First-principles data

| Formula | Space group | Functional | Remark | Result |
|---|---|---|---|---|
| Sb | P63mc | r²SCAN+rVV10 | - | unit cell volume 134.0 Å³; number of atoms in the cell 4 |
| orthorhombic perovskite BaTiO3 | - | rigid-ion Morse (force field) | doubtful | unit cell volume (Z = 2) 128.3 Å³; volume per atom 12.83 Å³ |
| Rb3SbO2Cl4 | P4/mbm | r²SCAN+rVV10 | - | unit cell volume 474.0 Å³; number of formula units Z 2 |
| KDP-type NH6AsO4 | - | optB86b-vdW | - | unit cell volume 449.3 Å³; number of atoms in the cell 48 |
| R-Nb2O5 | - | PBE+U | - | unit cell volume 200.8 Å³; number of formula units Z 2; volume per atom 14.34 Å³ |
| AgZnTe2 (silver zinc telluride) | I-42d | PET-OMat-S (machine-learned potential) | - | unit cell volume 489.6 Å³; number of formula units Z 4 |
| VP (vanadium phosphide) | I41md | GGA-PBEsol | - | unit cell volume 102.9 Å³; number of formula units Z 4 |
| Hf2TiC3 | P-3m1 | DFT-LDA | - | unit cell volume 67.55 Å³; number of formula units Z 1 |
| PtS2Br6 | P-1 | r²SCAN+rVV10 | - | unit cell volume (Z = 2) 503.6 Å³ |
| MnCrSe2Br | Pnma | r²SCAN | - | unit cell volume (Z = 4) 452.8 Å³ |
| NaCl-type YBi | - | GGA-PBE | - | unit cell volume (Z = 4) 257.3 Å³ |
| GaAlN2 | P3m1 | r²SCAN | - | unit cell volume (4 atoms) 43.60 Å³ |
| YMo2N5 (yttrium molybdenum nitride) | Cmm2 | r²SCAN | - | unit cell volume (16 atoms) 218.4 Å³ |
| Mg2SSe | P3m1 | SevenNet-l3i5+D3(BJ) (machine-learned potential) | - | unit cell volume 96.13 Å³; number of formula units Z 1 |
| ScInAl2N4 | P2/m | GGA-PBE | - | unit cell volume (8 atoms) 82.80 Å³ |
| Sr2MgMoO6 | I4/m | PET-OMat-S (machine-learned potential) | - | unit cell volume 253.6 Å³; number of atoms in the cell 20 |
| Gd2S3-type Sc2O3 | Pnma | SevenNet-l3i5 (machine-learned potential) | - | unit cell volume (Z = 4) 213.2 Å³ |
| ScSi2 | Cmcm | rev-vdW-DF2 | - | unit cell volume 201.9 Å³; number of atoms in the cell 12 |
| LuInTe2 | R3m | r²SCAN+rVV10+SOC | - | unit cell volume (hexagonal axes) 388.8 Å³; number of atoms in the cell 12 |
| Co5Pd3 | C2/m | PET-OMat-S (machine-learned potential) | - | unit cell volume (Z = 2) 203.8 Å³ |
| PtNi2Si4 | R-3m | GFN1-xTB (tight binding) | - | unit cell volume (hexagonal axes, Z = 3) 320.7 Å³ |
| pyrolusite (MnO2) | - | r²SCAN | - | unit cell volume (6 atoms) 54.97 Å³ |
| BiPb2NbO6 (bismuth lead niobium oxide) | Pmm2 | r²SCAN | - | unit cell volume (Z = 1) 169.5 Å³ |
| Zn8PbGe3Si4P16 | I-4 | r²SCANh | - | unit cell volume (64 atoms) 1268 Å³ |
| BaY2WTe6 (barium yttrium tungsten telluride) | P-1 | r²SCAN | - | unit cell volume (40 atoms) 1408 Å³ |
| BeZn4S3Te2 | R3m | r²SCAN | - | unit cell volume (hexagonal axes) 660.8 Å³; number of atoms in the cell 30 |
| Cs2Mg2KTlTe4 | Cm | AM05 | - | unit cell volume 832.6 Å³; number of atoms in the cell 20 |
| MgNb2C | R3m | HISS | - | unit cell volume (hexagonal axes) 188.3 Å³; number of atoms in the cell 12 |
| W3MoSe8 (tungsten molybdenum selenide) | P-6m2 | GFN1-xTB (tight binding) | doubtful: it relaxed to a cell whose proportions differ from the given one's by over 8% | unit cell volume 228.4 Å³; number of formula units Z 1; volume per atom 19.04 Å³ |
| Mg-Sc-Ni compound MgScNi4 | F-43m | DFT-LDA | - | unit cell volume (Z = 4) 298.6 Å³ |
| ZrMo3C2N2 | C2/m | PET-OMat-S (machine-learned potential) | - | unit cell volume (16 atoms) 175.8 Å³; volume per atom 10.99 Å³ |
| Au3TaS3Te | R3m | DFT-LDA | - | unit cell volume (hexagonal axes, Z = 3) 606.8 Å³; volume per atom 25.28 Å³ |